Computed values

Task: estimate the r²SCAN result for Ba3ScIrO6 (space group R-3c) (at 600 K).
Answer: frequency below which heat is carried in 100 nm grains (50%) 73 cm-1 and frequency below which heat is carried in 100 nm grains (90%) 258 cm-1

Q: What does r²SCAN give for Cu6SnWS8 (space group F-43m) (at 300 K)?
A: The frequency below which heat is carried in 100 nm grains (50%) is 42 cm-1 and the frequency below which heat is carried in 100 nm grains (90%) is 80 cm-1.

Task: estimate the r²SCAN result for Gd3O24Y13 (space group C2, no. 5) (at 600 K).
Answer: frequency below which heat is carried in 100 nm grains (50%) 65 cm-1 and frequency below which heat is carried in 100 nm grains (90%) 150 cm-1

Q: What does r²SCAN give for O11Tb2Te4 (space group C2/c, no. 15) (at 600 K)?
A: The frequency below which heat is carried in 100 nm grains (50%) is 47 cm-1 and the frequency below which heat is carried in 100 nm grains (90%) is 227 cm-1.

Task: estimate the r²SCAN result for Ba3O9Sb2Sr (space group P-1, no. 2) (at 300 K).
Answer: frequency below which heat is carried in 100 nm grains (50%) 64 cm-1 and frequency below which heat is carried in 100 nm grains (90%) 425 cm-1

Task: estimate the r²SCAN result for BaN4SrTi2 (space group P4mm, no. 99) (at 300 K).
Answer: frequency below which heat is carried in 100 nm grains (50%) 103 cm-1 and frequency below which heat is carried in 100 nm grains (90%) 490 cm-1

Task: estimate the r2SCAN+U result for MnO4Sn (space group I-4m2, no. 119) (at 600 K).
Answer: frequency below which heat is carried in 100 nm grains (50%) 100 cm-1 and frequency below which heat is carried in 100 nm grains (90%) 274 cm-1

Task: estimate the r²SCAN result for Na2BeGeO4 (space group P21/c) (at 300 K).
Answer: frequency below which heat is carried in 100 nm grains (50%) 78 cm-1 and frequency below which heat is carried in 100 nm grains (90%) 238 cm-1

Q: What does r2SCAN+U give for beta-B4MnO7 (at 600 K)?
A: The frequency below which heat is carried in 100 nm grains (50%) is 134 cm-1 and the frequency below which heat is carried in 100 nm grains (90%) is 594 cm-1.

Q: What does r²SCAN give for O6RhY3 (space group R-3, no. 148) (at 600 K)?
A: The frequency below which heat is carried in 100 nm grains (50%) is 77 cm-1 and the frequency below which heat is carried in 100 nm grains (90%) is 201 cm-1.

Q: What does r2SCAN+U give for FeGd3O6 (space group Cmc2_1, no. 36) (at 300 K)?
A: The frequency below which heat is carried in 100 nm grains (50%) is 62 cm-1 and the frequency below which heat is carried in 100 nm grains (90%) is 186 cm-1.

Task: estimate the r²SCAN result for monoclinic Cu2O4Se (at 600 K).
Answer: frequency below which heat is carried in 100 nm grains (50%) 48 cm-1 and frequency below which heat is carried in 100 nm grains (90%) 217 cm-1